Calculated properties

TbCo₄B₄ in P4₂/nmc; r2SCAN; maximum atomic-sphere spin moment excluding 4f moments 0.79 μB; total energy of the lowest non-AM ordering minus that of the lowest AM ordering -34 meV per magnetic atom
Nd₂Mn₃Sb₄S₁₂ in P-1; r2SCAN; maximum atomic-sphere spin moment excluding 4f moments 4.25 μB